{"formula": "ThRu3B2", "sg": "P6/mmm", "xc": "DFT (r2SCAN)", "Re(ε) at 633 nm": 8.9, "imaginary permittivity ε″ at 633 nm": 19}
{"formula": "BAl3N2As2", "sg": "P3m1", "xc": "DFT (r2SCAN)", "ρ [g/cm3]": 3.795, "avg. NN distance r_NN [Å]": 1.992, "cell parameter a [Å]": 3.430, "lattice parameter c [Å]": 11.58, "average nearest-neighbor distance at the 3-coordinate B site [Å]": 2.031}
{"formula": "B2 FeAl", "xc": "BLYP", "polycrystalline shear modulus G [GPa]": 83.0, "Young's modulus of a randomly oriented polycrystal [GPa]": 213, "isotropic Poisson ratio ν": 0.281, "c11 [GPa]": 230, "c12 [GPa]": 128, "c13 [GPa]": 128, "experiment": "Young's modulus 261 GPa (B2)"}
{"formula": "FrLiLa2O4", "sg": "Cmcm", "xc": "r2SCAN shifted to the HSE06 gap", "absorption threshold for vertical transitions at α = 1 μm⁻¹ [eV]": 4.88, "computed E_onset − E_g [eV]": 0.40, "absorption threshold for vertical transitions at α = 10 μm⁻¹ [eV]": 5.38, "α_direct at λ = 589 nm [per μm]": 0.00, "limiting efficiency of a 0.5-micrometre-thick solar cell based on the direct absorption spectrum [%]": 0.0}
{"formula": "AlTiW2O8", "sg": "P-1", "xc": "r2SCAN+U", "stiffness matrix element C45 [GPa]": 8.7, "stiffness matrix element C46 [GPa]": -30.7, "stiffness matrix element C56 [GPa]": -7.3}
{"formula": "VRhPdAu", "sg": "P4mm", "xc": "DFT (r2SCAN)", "AFM ordering temperature (T_N) [K]": 75, "spin wave (SW) bandwidth W_SW [meV]": 346}
{"formula": "NiRh5Zn2B2", "sg": "P4/mbm", "xc": "DFT (r2SCAN)", "density of states at the Fermi level [per eV per atom]": 0.36}
{"formula": "diamond cubic Si", "sg": "Fd-3m", "case": "native Si interstitial next to substitutional As (Si_i–As_Si)", "xc": "hybrid DFT (HSE06)", "metastable ε(+3/+2) − E_v [eV]": 0.26, "metastable E_c − ε(+3/+2) [eV]": 0.88, "metastable ε(+2/+1) − E_v [eV]": 0.04, "metastable E_c − ε(+2/+1) [eV]": 1.10}
{"formula": "ordered Mg0.5Hg0.5Te", "sg": "F-43m", "xc": "r2SCAN+rVV10", "mean specific surface energy of the Wulff polyhedron [J m-2]": 0.37, "percentage area of the main crystallographic form in the equilibrium habit [%]": 86, "flatness of the minimum-surface-energy crystal shape": 1, "elongation of the Wulff shape": 1, "particle sphericity from the Wulff construction": 0.93, "ΔE_f (5 nm particle) [eV per atom]": -0.483}
{"formula": "Tl3YO6", "sg": "Ia-3", "xc": "hybrid DFT (HSE06)", "computed E_g [eV]": 1.54}
{"formula": "LiInI4O12", "case": "Ge-on-I substitution (Ge_I) (site 2 of 2) in a sheet, site fraction 1/8", "xc": "PBEsol+U", "remark": "doubtful", "valence band maximum below the vacuum level [eV]": 6.86}
{"formula": "PbSbO(PO4)", "sg": "P-1", "xc": "DFT (r2SCAN)", "electron effective mass at 22° from [110] [m₀]": 0.53, "electron effective mass at 18° from [1−10] [m₀]": 0.60, "electron mass 14° off the ab-plane normal [m₀]": 1.9}
{"formula": "Sc3Sb2Te", "sg": "P-3m1", "xc": "r2SCAN+SOC", "E_form [eV per atom]": -1.22}
{"formula": "La3SiN4F", "sg": "Pnma", "case": "temp. 300 K", "xc": "DFT (r2SCAN)", "heat-carrier mean free path (median) [nm]": 25, "median heat-carrier speed [km s⁻¹]": 2.7, "median heat-carrier lifetime [ps]": 7.2}
{"formula": "P63/mcm Hf5Ge3(10-11)/Fddd TiSi2(111) junction", "xc": "r2SCAN+rVV10", "work per unit area to separate the interface into two free surfaces [J m-2]": 3.32, "minimum atom–atom distance between film and substrate [Å]": 2.41, "work function difference (Hf5Ge3 minus TiSi2) [eV]": -1.05}
{"formula": "MgPdGa", "sg": "Pnma", "xc": "DFT (r2SCAN)", "hyperbolic bandwidth [eV]": 0.00, "average interband ε₂ between 800 and 2500 nm": 42}
{"formula": "InTiVI6", "sg": "C2", "xc": "r2SCAN+U+rVV10", "hull distance [meV/atom]": 56, "ρ [g/cm3]": 4.77, "DFT+SOC formation energy [eV per atom]": -0.721}
{"formula": "Cs2TlAsF6", "sg": "Fm-3m", "xc": "r2SCAN shifted to the HSE06 gap + SOC", "absorption threshold for vertical transitions at α = 10 μm⁻¹ [eV]": 4.04, "α_direct at λ = 589 nm [per μm]": 0.00, "limiting efficiency of a 0.5-micrometre-thick solar cell based on the direct absorption spectrum [%]": 4.8}
{"formula": "ordered Sc3Te0.5Se0.5", "sg": "Amm2", "case": "ε_biax = +2% in the (001) plane", "xc": "PET-OMAD-S (machine-learned potential)", "strain energy [meV/atom]": 6.649, "mean in-plane stress σ_∥ (positive = tensile) [GPa]": 2.406}
{"formula": "ScZr2Sb2", "sg": "P4/mbm", "xc": "DFT (r2SCAN)", "B_0 [GPa]": 100}
{"formula": "Ca2ZnO2Br2", "sg": "I4/mmm", "xc": "hybrid DFT (HSE06)", "computed minimum direct band gap [eV]": 4.46, "computed band gap in the presence of spin-orbit coupling [eV]": 3.43}
{"formula": "Sc5RuPd4", "sg": "P4/mmm", "xc": "DFT (r2SCAN)", "B_0 [GPa]": 127}
{"formula": "In7AsSb6", "sg": "R3m", "xc": "PET-MAD-S 1.6 (machine-learned potential)", "G_H [GPa]": 21.45, "Young's modulus E in the Hill approximation [GPa]": 55.58, "c11 [GPa]": 78.49, "c12 [GPa]": 30.43, "c13 [GPa]": 26.43, "c33 [GPa]": 84.20}
{"formula": "CrCo5", "sg": "C2/m", "xc": "DFT (r2SCAN)", "average QTAIM charge of Cr [e]": 0.73, "average QTAIM charge of Co [e]": -0.15}
{"formula": "FrMoF4", "sg": "P4/mbm", "xc": "hybrid DFT (HSE06)", "maximum magnitude of the atomic-sphere moment μ(Mo) [Bohr magnetons]": 1.70}
{"formula": "TcCd8Zn7Si16P32", "sg": "C2", "xc": "DFT (r2SCAN)", "B_0 [GPa]": 89}
{"formula": "LaPd4Zn2Al", "sg": "R-3m", "xc": "DFT (r2SCAN)", "unscreened Drude ħω_p [eV]": 5.04, "minimum Drude plasma frequency over polarization directions [eV]": 4.42, "energy of the lowest-lying plasmon [eV]": 11.51, "−ε′/ε″ (633 nm)": 1.1, "solar absorptivity of the opaque material [%]": 31, "luminous transmittance of a 10 nm thick film [%]": 40}
{"formula": "2H-MoS2", "sg": "P63/mmc", "case": "interstitial Ag", "xc": "r2SCAN+rVV10 with HSE06 band edges", "ε(+1/0) − E_v [eV]": 1.38, "E_c − ε(+1/0) [eV]": 0.09}
{"formula": "ScTiCN", "sg": "R3m", "xc": "DFT (r2SCAN)", "B_0 [GPa]": 229}
{"formula": "LaPd2SnBi", "sg": "P4/nmm", "xc": "DFT (r2SCAN)", "ρλ along the worst axis [×10⁻¹⁶ Ω m²]": 25.3}
{"formula": "Si(001)/SiO2 interface with roughness and interstitial Na", "case": "at a coverage of 1.69 × 10¹⁴ atoms cm⁻²", "xc": "DFT (r2SCAN)", "remark": "includes band bending; an idealized interface; this method failed its lab check", "dopant-induced potential step at the SiO2/Si interface (positive when SiO2 bands rise relative to Si) [eV]": -1.41}
{"formula": "C16H14CuIN2S3", "sg": "P-1", "xc": "r2SCAN+rVV10", "principal EFG component V_zz at the Cu site [×10²¹ V/m²]": -7.93, "(V_xx − V_yy)/V_zz at the Cu site": 0.74, "absolute value of the nuclear quadrupole coupling constant of copper [MHz]": 42.2, "highest zero-field quadrupole resonance frequency of the Cu nuclei [MHz]": 22.9, "principal EFG component V_zz at the I site [×10²¹ V/m²]": 26.6, "(V_xx − V_yy)/V_zz at the I site": 0.47}